DFT-r2SCAN predicts that wurtsalt ZnZrN2 has a spontaneous polarisation of 63.2 μC/cm², a switching barrier upper bound of 88.7 meV/atom, a polar well depth upper bound of 88.7 meV/atom, an ideal switching field upper bound of 30.7 MV/cm and a non-polar reference's energy above the crystal of 88.7 meV/atom.